Crystal & Space group & Theory & Result \\
\hline
orthorhombic Ag1 Sn1 Zn1 Zr1 & #47 & r2SCAN & ω$_p$ 4.76 eV; root-mean-square Fermi velocity 7.13 ×10⁵ m/s; λ × ρ$_0$ 16.3 ×10⁻¹⁶ Ω m²; minimum unscreened plasma frequency 4.08 eV; Drude plasma energy (maximum over directions) 5.27 eV; resistivity scaling figure of merit ρλ for the best axis 13.1 ×10⁻¹⁶ Ω m² \\
orthorhombic Hf1 Mg1 Pt1 & #62 & r2SCAN & ω$_p$ 3.29 eV; root-mean-square Fermi velocity 4.28 ×10⁵ m/s; λ × ρ$_0$ 20.9 ×10⁻¹⁶ Ω m²; minimum unscreened plasma frequency 3.02 eV; Drude plasma energy (maximum over directions) 3.47 eV; resistivity scaling figure of merit ρλ for the best axis 18.8 ×10⁻¹⁶ Ω m² \\
tetragonal As3 Ca2 La4 N2 & #139 & r2SCAN+rVV10 & ω$_p$ 2.04 eV; root-mean-square Fermi velocity 4.05 ×10⁵ m/s; λ × ρ$_0$ 50.7 ×10⁻¹⁶ Ω m²; minimum unscreened plasma frequency 0.42 eV; Drude plasma energy (maximum over directions) 2.48 eV; resistivity scaling figure of merit ρλ for the best axis 34.4 ×10⁻¹⁶ Ω m² \\
Mg2Pt5ZnB2 & P4/mbm & r2SCAN & ω$_p$ 4.59 eV; root-mean-square Fermi velocity 5.76 ×10⁵ m/s; λ × ρ$_0$ 15.3 ×10⁻¹⁶ Ω m²; minimum unscreened plasma frequency 3.31 eV; Drude plasma energy (maximum over directions) 6.43 eV; resistivity scaling figure of merit ρλ for the best axis 8.98 ×10⁻¹⁶ Ω m² \\
hexagonal B4 Mg1 V1 & #191 & r2SCAN & ω$_p$ 3.89 eV; root-mean-square Fermi velocity 5.29 ×10⁵ m/s; λ × ρ$_0$ 18.4 ×10⁻¹⁶ Ω m²; minimum unscreened plasma frequency 2.92 eV; Drude plasma energy (maximum over directions) 4.29 eV; resistivity scaling figure of merit ρλ for the best axis 15.0 ×10⁻¹⁶ Ω m² \\
Sc2Cu2Al & P4/mbm & r2SCAN & ω$_p$ 4.10 eV; root-mean-square Fermi velocity 3.84 ×10⁵ m/s; λ × ρ$_0$ 12.0 ×10⁻¹⁶ Ω m²; minimum unscreened plasma frequency 3.20 eV; Drude plasma energy (maximum over directions) 5.48 eV; resistivity scaling figure of merit ρλ for the best axis 7.13 ×10⁻¹⁶ Ω m² \\
hexagonal Au6 Ge3 La2 & #189 & r2SCAN & ω$_p$ 3.44 eV; root-mean-square Fermi velocity 4.87 ×10⁵ m/s; λ × ρ$_0$ 21.3 ×10⁻¹⁶ Ω m²; minimum unscreened plasma frequency 2.83 eV; Drude plasma energy (maximum over directions) 4.41 eV; resistivity scaling figure of merit ρλ for the best axis 14.2 ×10⁻¹⁶ Ω m² \\
Pd3Ge & Pm-3m & r2SCAN & ω$_p$ 1.64 eV; root-mean-square Fermi velocity 2.31 ×10⁵ m/s; λ × ρ$_0$ 49.5 ×10⁻¹⁶ Ω m² \\
tetragonal Pd4 Pt4 Rh1 & #139 & r2SCAN & ω$_p$ 6.25 eV; root-mean-square Fermi velocity 4.33 ×10⁵ m/s; λ × ρ$_0$ 6.55 ×10⁻¹⁶ Ω m²; minimum unscreened plasma frequency 6.14 eV; Drude plasma energy (maximum over directions) 6.46 eV; resistivity scaling figure of merit ρλ for the best axis 6.04 ×10⁻¹⁶ Ω m² \\
Y3ZrSb4 & P2/c & r2SCAN+rVV10 & ω$_p$ 3.42 eV; root-mean-square Fermi velocity 6.55 ×10⁵ m/s; λ × ρ$_0$ 28.0 ×10⁻¹⁶ Ω m²; minimum unscreened plasma frequency 3.35 eV; Drude plasma energy (maximum over directions) 3.53 eV; resistivity scaling figure of merit ρλ for the best axis 26.9 ×10⁻¹⁶ Ω m² \\
orthorhombic In3 Ir1 Sr1 & #62 & r2SCAN & ω$_p$ 3.66 eV; root-mean-square Fermi velocity 5.08 ×10⁵ m/s; λ × ρ$_0$ 19.7 ×10⁻¹⁶ Ω m²; minimum unscreened plasma frequency 2.75 eV; Drude plasma energy (maximum over directions) 4.71 eV; resistivity scaling figure of merit ρλ for the best axis 12.1 ×10⁻¹⁶ Ω m² \\
orthorhombic Cu1 La1 Ni1 & #51 & r2SCAN & ω$_p$ 3.60 eV; root-mean-square Fermi velocity 3.80 ×10⁵ m/s; λ × ρ$_0$ 15.8 ×10⁻¹⁶ Ω m²; minimum unscreened plasma frequency 2.92 eV; Drude plasma energy (maximum over directions) 3.99 eV; resistivity scaling figure of merit ρλ for the best axis 13.0 ×10⁻¹⁶ Ω m² \\
Ba3Pt3Zn & Cmcm & r2SCAN & ω$_p$ 2.60 eV; root-mean-square Fermi velocity 3.55 ×10⁵ m/s; λ × ρ$_0$ 27.7 ×10⁻¹⁶ Ω m²; minimum unscreened plasma frequency 1.89 eV; Drude plasma energy (maximum over directions) 2.99 eV; resistivity scaling figure of merit ρλ for the best axis 21.3 ×10⁻¹⁶ Ω m² \\
tetragonal Au1 Pd3 Sb4 Sr2 & #115 & r2SCAN & ω$_p$ 3.98 eV; root-mean-square Fermi velocity 6.61 ×10⁵ m/s; λ × ρ$_0$ 21.5 ×10⁻¹⁶ Ω m²; minimum unscreened plasma frequency 3.23 eV; Drude plasma energy (maximum over directions) 4.31 eV; resistivity scaling figure of merit ρλ for the best axis 18.3 ×10⁻¹⁶ Ω m² \\
Zr5Pd & Cmmm & r2SCAN & ω$_p$ 3.56 eV; root-mean-square Fermi velocity 3.05 ×10⁵ m/s; λ × ρ$_0$ 12.9 ×10⁻¹⁶ Ω m²; minimum unscreened plasma frequency 2.85 eV; Drude plasma energy (maximum over directions) 4.21 eV; resistivity scaling figure of merit ρλ for the best axis 9.61 ×10⁻¹⁶ Ω m² \\
orthorhombic La1 Ni1 Y2 & #62 & r2SCAN & ω$_p$ 1.43 eV; root-mean-square Fermi velocity 1.92 ×10⁵ m/s; λ × ρ$_0$ 50.7 ×10⁻¹⁶ Ω m²; minimum unscreened plasma frequency 1.33 eV; Drude plasma energy (maximum over directions) 1.52 eV; resistivity scaling figure of merit ρλ for the best axis 47.2 ×10⁻¹⁶ Ω m² \\
rhombohedral Cu1 Pd2 Si4 & #166 & r2SCAN & ω$_p$ 6.30 eV; root-mean-square Fermi velocity 8.59 ×10⁵ m/s; λ × ρ$_0$ 11.6 ×10⁻¹⁶ Ω m²; minimum unscreened plasma frequency 5.45 eV; Drude plasma energy (maximum over directions) 6.69 eV; resistivity scaling figure of merit ρλ for the best axis 10.5 ×10⁻¹⁶ Ω m² \\
tetragonal Ga2 Rh1 Ti5 & #139 & r2SCAN & ω$_p$ 2.12 eV; root-mean-square Fermi velocity 2.08 ×10⁵ m/s; λ × ρ$_0$ 23.6 ×10⁻¹⁶ Ω m²; minimum unscreened plasma frequency 2.11 eV; Drude plasma energy (maximum over directions) 2.15 eV; resistivity scaling figure of merit ρλ for the best axis 23.2 ×10⁻¹⁶ Ω m² \\
monoclinic In3 N3 Y2 Zr4 & #15 & r2SCAN & ω$_p$ 2.71 eV; root-mean-square Fermi velocity 4.07 ×10⁵ m/s; λ × ρ$_0$ 29.0 ×10⁻¹⁶ Ω m²; minimum unscreened plasma frequency 1.47 eV; Drude plasma energy (maximum over directions) 3.33 eV; resistivity scaling figure of merit ρλ for the best axis 20.0 ×10⁻¹⁶ Ω m² \\
tetragonal Mg2 Rh2 Ru1 Sc5 & #127 & r2SCAN & ω$_p$ 1.90 eV; root-mean-square Fermi velocity 2.12 ×10⁵ m/s; λ × ρ$_0$ 35.9 ×10⁻¹⁶ Ω m²; minimum unscreened plasma frequency 1.43 eV; Drude plasma energy (maximum over directions) 2.60 eV; resistivity scaling figure of merit ρλ for the best axis 24.8 ×10⁻¹⁶ Ω m² \\
RaCrS3 & P63/mmc & r2SCAN & ω$_p$ 1.07 eV; root-mean-square Fermi velocity 1.02 ×10⁵ m/s; λ × ρ$_0$ 51.5 ×10⁻¹⁶ Ω m²; minimum unscreened plasma frequency 0.87 eV; Drude plasma energy (maximum over directions) 1.16 eV; resistivity scaling figure of merit ρλ for the best axis 46.8 ×10⁻¹⁶ Ω m² \\
cubic Ag3 F12 K1 Li4 & #204 & r2SCAN & ω$_p$ 0.11 eV; root-mean-square Fermi velocity 0.07 ×10⁵ m/s; λ × ρ$_0$ 275 ×10⁻¹⁶ Ω m²; transport spin polarisation 100 % \\
SrZn2Ga3 & P6/mmm & r2SCAN & ω$_p$ 7.39 eV; root-mean-square Fermi velocity 11.2 ×10⁵ m/s; λ × ρ$_0$ 10.5 ×10⁻¹⁶ Ω m²; minimum unscreened plasma frequency 7.34 eV; Drude plasma energy (maximum over directions) 7.48 eV; resistivity scaling figure of merit ρλ for the best axis 10.4 ×10⁻¹⁶ Ω m² \\
orthorhombic In4 N5 Pd3 Sr8 & #71 & r2SCAN & ω$_p$ 2.78 eV; root-mean-square Fermi velocity 3.87 ×10⁵ m/s; λ × ρ$_0$ 34.5 ×10⁻¹⁶ Ω m²; minimum unscreened plasma frequency 0.63 eV; Drude plasma energy (maximum over directions) 4.68 eV; resistivity scaling figure of merit ρλ for the best axis 13.5 ×10⁻¹⁶ Ω m² \\
tetragonal Ag9 In1 Mg2 & #123 & r2SCAN & ω$_p$ 7.36 eV; root-mean-square Fermi velocity 11.7 ×10⁵ m/s; λ × ρ$_0$ 11.1 ×10⁻¹⁶ Ω m²; minimum unscreened plasma frequency 6.59 eV; Drude plasma energy (maximum over directions) 7.72 eV; resistivity scaling figure of merit ρλ for the best axis 10.2 ×10⁻¹⁶ Ω m² \\
orthorhombic In2 Mg8 Ru1 & #71 & r2SCAN & ω$_p$ 4.50 eV; root-mean-square Fermi velocity 6.56 ×10⁵ m/s; λ × ρ$_0$ 17.0 ×10⁻¹⁶ Ω m²; minimum unscreened plasma frequency 4.04 eV; Drude plasma energy (maximum over directions) 4.81 eV; resistivity scaling figure of merit ρλ for the best axis 14.6 ×10⁻¹⁶ Ω m² \\
orthorhombic Ga2 Ge2 Sr3 & #71 & r2SCAN & ω$_p$ 2.44 eV; root-mean-square Fermi velocity 4.89 ×10⁵ m/s; λ × ρ$_0$ 42.3 ×10⁻¹⁶ Ω m²; minimum unscreened plasma frequency 0.98 eV; Drude plasma energy (maximum over directions) 3.08 eV; resistivity scaling figure of merit ρλ for the best axis 25.4 ×10⁻¹⁶ Ω m² \\
orthorhombic Au1 Sc1 Zn1 Zr1 & #25 & r2SCAN & ω$_p$ 2.66 eV; root-mean-square Fermi velocity 3.22 ×10⁵ m/s; λ × ρ$_0$ 24.3 ×10⁻¹⁶ Ω m²; minimum unscreened plasma frequency 1.91 eV; Drude plasma energy (maximum over directions) 3.35 eV; resistivity scaling figure of merit ρλ for the best axis 16.4 ×10⁻¹⁶ Ω m² \\
orthorhombic Pt2 Sc3 Zr1 & #26 & r2SCAN & ω$_p$ 2.36 eV; root-mean-square Fermi velocity 2.26 ×10⁵ m/s; λ × ρ$_0$ 22.2 ×10⁻¹⁶ Ω m²; minimum unscreened plasma frequency 2.10 eV; Drude plasma energy (maximum over directions) 2.54 eV; resistivity scaling figure of merit ρλ for the best axis 19.1 ×10⁻¹⁶ Ω m² \\
rhombohedral Ca3 Y1 & #166 & r2SCAN & ω$_p$ 1.92 eV; root-mean-square Fermi velocity 2.49 ×10⁵ m/s; λ × ρ$_0$ 38.5 ×10⁻¹⁶ Ω m²; minimum unscreened plasma frequency 1.29 eV; Drude plasma energy (maximum over directions) 2.16 eV; resistivity scaling figure of merit ρλ for the best axis 33.4 ×10⁻¹⁶ Ω m² \\
orthorhombic Co1 Ga5 Sc6 & #65 & r2SCAN & ω$_p$ 2.67 eV; root-mean-square Fermi velocity 3.26 ×10⁵ m/s; λ × ρ$_0$ 25.3 ×10⁻¹⁶ Ω m²; minimum unscreened plasma frequency 2.47 eV; Drude plasma energy (maximum over directions) 2.80 eV; resistivity scaling figure of merit ρλ for the best axis 23.7 ×10⁻¹⁶ Ω m² \\
orthorhombic ordered Sr$_{0.5}$Ca$_{0.5}$Ag$_2$ & #44 & r2SCAN & ω$_p$ 4.76 eV; root-mean-square Fermi velocity 7.64 ×10⁵ m/s; λ × ρ$_0$ 17.2 ×10⁻¹⁶ Ω m²; minimum unscreened plasma frequency 4.25 eV; Drude plasma energy (maximum over directions) 5.30 eV; resistivity scaling figure of merit ρλ for the best axis 14.0 ×10⁻¹⁶ Ω m² \\